Computed values

[r²SCAN] AlPt₃Ca₂Ge₄ [P-4m2]: N(E_F) with SOC = 0.38 per eV per atom
[r²SCAN+rVV10] Cs₆HCl₂F₃ [C2/m]: unsigned quadrupole coupling constant (QCC) of Cl = 1.15 MHz, frequency of the uppermost Cl NQR line = 0.580 MHz
[r²SCAN] AlCoFe (10-10) [P3m1], CoAl-terminated, with FeCo beneath: work function = 4.44 eV
[PBEsol+D3(BJ)] C₃NH₅Br, 2D form: electron affinity χ = 2.93 eV
[r²SCAN+rVV10] C₁₅H₁₇IO₃ [P-1]: E_above_hull = 227 meV atom⁻¹, crystal binding energy relative to isolated atoms = 4.74 eV/atom, calculated density = 1.85 g/cc, heat of formation with spin-orbit effects included = -0.144 eV/atom
[r²SCAN+rVV10] C12H19N5O2 [P-1]: density-of-states mass of conduction electrons = 6.1 m₀, electron effective density of states (Nc) at 300 K = 3.8e+20 per cm³, energy offset of the second conduction band from the first = 0.14 eV, hole mass = 11 m₀, hole density-of-states effective mass = 9.5 m₀, N_v at 300 K = 7.3e+20 per cm³
[r²SCAN] ordered Sc₀.₇₅In₀.₂₅N [I4/mmm]: atomic volume = 11.7 Å3/atom
[GGA-PBEsol] AlNiTcTi [F-43m]: atomic volume = 13.2 Å3/atom
[r²SCAN+U] Cu₂Ge₃O₈ [C2/m]: spin-spiral stabilization energy relative to the most stable collinear configuration = 0.0 meV per magnetic atom, deviation from collinearity of the nearest mutually rotated spins in the spin spiral = 0.00 °, magnitude of the spin-spiral wave vector q = 0 ° per nm
[r²SCAN] Cr₅Ge₃ [I4/mcm], at 600 kelvin (remark: metallic, and in good metals electrons carry most of the heat; the lattice part leaves out scattering by electrons, so may be too high): κ_L ∥ a (within one 100 nm grain) = 1.6 W/(m·K), κ_L along b in a single 100 nm grain = 1.6 W/(m·K), phonon thermal conductivity in the c direction inside one 100 nm grain = 1.1 W/(m·K)
[HSE06 + SOC] CdSe/Zn₀.₆₂₅Mg₀.₃₇₅Se₀.₁₈₇₅Te₀.₈₁₂₅ heterostructure grown on CdSe(110): conduction band offset (Zn₀.₆₂₅Mg₀.₃₇₅Se₀.₁₈₇₅Te₀.₈₁₂₅ relative to CdSe) = 1.19 eV, valence band offset (CdSe relative to Zn₀.₆₂₅Mg₀.₃₇₅Se₀.₁₈₇₅Te₀.₈₁₂₅) = -0.429 eV, theoretical energy gap of CdSe = 1.39 eV, theoretical energy gap of Zn₀.₆₂₅Mg₀.₃₇₅Se₀.₁₈₇₅Te₀.₈₁₂₅ = 2.15 eV
[r²SCAN] ZnPr₂BaO₅ [I4/mcm]: Zn–O nearest-neighbor distance = 1.95 Å, Pr–O nearest-neighbor distance = 2.34 Å, Ba–O nearest-neighbor distance = 2.90 Å